BaSrScTiO<sub>6</sub> (F-43m) was studied in r²SCAN, where its volume of the unit cell (40 atoms) equals 529.7 Å³.
SnSi6 (C2/m) was studied in r²SCAN, where its unit cell volume equals 3028 Å³, its number of formula units Z equals 20 and its volume per atom equals 21.63 Å³.
Within r²SCAN, ordered Sn<sub>0.5</sub>Ge<sub>0.25</sub>Si<sub>0.25</sub> (C2/m) is found to have a cell volume V of 442.3 Å³ and a number of atoms in the cell of 16.
Cs4NpO5 (I4) was studied in r²SCAN+rVV10, where its cell volume equals 463.0 Å³, its number of atoms in the cell equals 20 and its volume per atom equals 23.15 Å³.
CdZn<sub>3</sub>Se<sub>3</sub>Te (Ima2) was studied in PET-MAD-S 1.6+D3(BJ) (machine-learned potential), where its cell volume V equals 805.2 Å³, its number of formula units Z equals 4 and its volume per atom equals 25.16 Å³.
Within LDA, SrMgS2O8 (P-3m1) is found to have a cell volume (Z = 1) of 150.9 Å³ and a volume per atom of 12.58 Å³.
MgZrN<sub>2</sub> (R-3m) was studied in r²SCAN, where its unit cell volume (hexagonal axes, 12 atoms) equals 137.6 Å³.
bcc Fe was studied in WC, where its cell volume V (2 atoms) equals 21.82 Å³.
Sc<sub>2</sub>OsPd (P4/mmm) was studied in PBEsol, where its unit cell volume (4 atoms) equals 66.55 Å³ and its volume per atom equals 16.64 Å³.
Within PET-OMat-S (machine-learned potential), Mg2RuH6 (Fm-3m) is found to have a cell volume V (36 atoms) of 292.1 Å³ and a volume per atom of 8.115 Å³.
Within GFN1-xTB (tight binding), SnSi<sub>5</sub>Ge<sub>6</sub> (P3m1) is found to have a unit-cell volume (Z = 1) of 285.7 Å³.
Within r²SCANh, Ca<sub>15</sub>BeZrO<sub>3</sub>(SeO<sub>3</sub>)<sub>15</sub> (P1) is found to have a unit cell volume of 1110 Å³ and a number of atoms in the cell of 80.
V36Rh17IrC18 (P-6m2) was studied in r²SCAN, where its volume of the conventional unit cell equals 817.9 Å³, its number of atoms in the cell equals 72 and its volume per atom equals 11.36 Å³.
Within BEEF-vdW, Sc<sub>3</sub>AsS<sub>2</sub> (C2/m) is found to have a cell volume of 226.5 Å³ and a number of atoms in the cell of 12.
Bi<sub>2</sub>TeCl (R-3m) was studied in r²SCAN+rVV10, where its unit cell volume (hexagonal axes, Z = 6) equals 808.8 Å³ and its volume per atom equals 33.70 Å³.
Within SevenNet-l3i5+D3(BJ) (machine-learned potential), ordered Sc<sub>0.25</sub>Al<sub>0.75</sub>N (P3m1) is found to have a unit cell volume of 90.95 Å³ and a number of atoms in the cell of 8.